Computed values

Crystal	Space group	Case	Theory	Remark	Result
RbAgThTe3	Cmcm, #63	-	r2SCAN+rVV10	-	ΔE(VB1–VB2) 0.16 eV
Sc5GaTe4	I4/m, #87	at p = 2 GPa	HSE06 hybrid DFT	-	electronic density of states near the Fermi level (within about 0.2 eV) 0.343 states/eV per atom
La2Rh2CuGe3	Amm2, #38	-	r2SCAN meta-GGA	metallic, and in good metals electrons carry most of the heat	Pugh ratio (K/G) 1.78; speed of longitudinal sound waves 4.91 km s⁻¹; speed of sound (transverse waves) 2.78 km s⁻¹; Debye sound velocity vD 3.09 km s⁻¹; θD 340 K; κL,min 0.80 W/(m K)
BaCu3P3	Pm-3n	-	r2SCAN meta-GGA	-	P quadrupolar asymmetry parameter ηQ 0.00
melt-quenched amorphous SiO2	-	Mn at the Si position (MnSi), average over sites	HSE06 hybrid DFT	this method missed its lab check; a learned potential made the glass; HSE06 spreads holes too much in silica	vertical defect level above Ev, charge state +1 to 0 2.69 eV; EC − Et, vertical transition +1 → 0 4.80 eV; vertical defect level above Ev, charge state 0 to -1 4.94 eV; EC − Et, vertical transition 0 → -1 2.55 eV; vertical defect level above Ev, charge state -1 to 0 1.96 eV; EC − Et, vertical transition -1 → 0 5.53 eV
C19H24N4O2	P1, #1	-	r2SCAN+rVV10 shifted to the HSE06 gap	-	direct-transition absorption onset at α = 1 × 10⁴ cm⁻¹ 5.00 eV; calculated absorption onset energy minus bandgap 0.13 eV; direct-transition absorption onset at α = 10 × 10⁴ cm⁻¹ 5.43 eV; α_dir(589 nm) 0.00 per μm; ideal solar conversion efficiency of a 0.5 micron thick PV cell without phonon-assisted absorption 0.0 %
Pb2CrO5	C2/m	-	r2SCAN meta-GGA	-	shear modulus of elasticity 14 GPa; elastic modulus (E) 37 GPa
strontium hexahydroxocuprate(II)	P2_1/c, #14	-	r2SCAN meta-GGA	-	shear modulus of elasticity 33.9 GPa; elastic modulus (E) 86.4 GPa; Poisson's ratio ν 0.28; crystal density 3.98 g cm⁻³; bulk modulus under hydrostatic loading 62.9 GPa; universal anisotropy index A^U 0.26
AgAlP2Se6	C2, #5	CB electrons	r2SCAN + spin-orbit coupling	-	absolute Seebeck coefficient S(T = 300 K) at doping level N = 1e+18 cm⁻³ -338 μV/K; absolute Seebeck coefficient S(T = 300 K) at doping level N = 1e+19 cm⁻³ -156 μV/K; absolute Seebeck coefficient S(T = 300 K) at doping level N = 1e+20 cm⁻³ -58 μV/K; absolute Seebeck coefficient S(T = 300 K) at doping level N = 1e+21 cm⁻³ -64 μV/K
HgCd3Te4	P-4m2, #115	Te on the Cd site (TeCd), 2f (0.5, 0.5, 0.25), growth limit minimizing the defect's ΔHf	r2SCAN+rVV10 with HSE06 band edges	further charges may be stable	formation energy in the +2 charge state with the Fermi level at the valence band maximum 0.65 eV; formation energy in the +1 charge state with the Fermi level at the valence band maximum 0.85 eV; formation energy in the 0 charge state with the Fermi level at the valence band maximum 1.17 eV; formation energy in the -1 charge state with the Fermi level at the valence band maximum 2.21 eV; formation energy in the -2 charge state with the Fermi level at the valence band maximum 3.11 eV
BaLaCuS3	Pnma, #62	-	r2SCAN+rVV10	-	V/N 24.6 Å3/atom
MoO2(100) [P4_2/mnm]/Pt(111) [Fm-3m], lattice match 2	-	-	r2SCAN+rVV10	-	work of separation (WoS) 1.91 J/m^2; shortest distance across the interface 2.01 Å; contact potential difference (CPD) 0.302 eV
Mn6RuRh	P4/mmm, #123	-	r2SCAN meta-GGA	-	main component Vzz of the EFG tensor at Ru 3.62 ×10²¹ V/m²; Ru quadrupolar asymmetry parameter ηQ 0.00; Ru quadrupolar coupling constant CQ (absolute value) 40.3 MHz; position of the highest-frequency peak in the ruthenium NQR spectrum 12.1 MHz; main component Vzz of the EFG tensor at Rh 0.34 ×10²¹ V/m²; Rh quadrupolar asymmetry parameter ηQ 0.00
LaInSe3	R3m, #160	-	r2SCAN+D3(BJ)	-	C13 17.35 GPa; C33 42.18 GPa; C44 11.70 GPa; Poisson's ratio from the Hill-averaged bulk and shear moduli 0.295
C8H10	P2_1/c, #14	at p = 1 GPa	HSE06+D3	-	electron effective mass m* 1.84 m_0
La3PtCu	C2/m, #12	-	r2SCAN meta-GGA	-	DOS at EF with SOC 0.87 per eV per atom; cohesive energy with SOC 4.66 eV/atom
SrZrGeO5	C2/c, #15	hole-type charge carriers	HSE06 + spin-orbit coupling	-	(PF/τ)_max (300 K) 30 ×10¹⁰ W/(m K² s); (PF/τ)_max (600 K) 39 ×10¹⁰ W/(m K² s); (PF/τ)_max (900 K) 39 ×10¹⁰ W/(m K² s)
MgZn4Se5	I-4m2, #119	-	HSE06 hybrid DFT	-	electron effective mass m* 0.15 m_0
Al6AsP5	Cm, #8	-	r2SCAN+rVV10	-	magnetization M 0.00 μ_B/atom
La5MgIr3O16	P-1, #2	-	r2SCAN meta-GGA	-	minimum Ir–O interatomic distance 1.90 Å; minimum Mg–O interatomic distance 2.04 Å; minimum La–O interatomic distance 2.39 Å
Mn2CoInN	P4/mmm, #123	-	r2SCAN meta-GGA	-	maximum integrated spin magnetization within an atomic sphere 3.04 μ_B
KNa2ZnF5	Immm, #71	-	r2SCAN meta-GGA	-	E above hull 44 meV atom⁻¹; cohesive energy (E_coh) 3.83 eV/atom; crystal density 3.30 g cm⁻³
Mg4SnSiO8	F-43m, #216	-	r2SCAN meta-GGA	-	lowest optical phonon frequency at Γ (imaginary shown as negative) 168.5 cm^-1; κl,avg (300 K) 11.39 W/(m K); average κL at 300 K (isotopically pure) 11.63 W/(m K)
YPa2S3	I4/mmm, #139	-	r2SCAN meta-GGA	-	formation energy from the elements -1.91 eV/atom